K2NiF4-type CdCs$_{2}$Cl$_{4}$ (I4/mmm) / r2SCAN+rVV10 with independent particles and HSE06's gap, where absorption reaches 1 per μm (remark: by direct transitions alone, 0.54 eV above the indirect gap) / photon energy at which the absorption coefficient reaches 1 μm⁻¹: 5.09 eV